K2AlGaS4 (space group C2) | PBEsol | average K-site bond length (12 nearest neighbors): 3.716 Å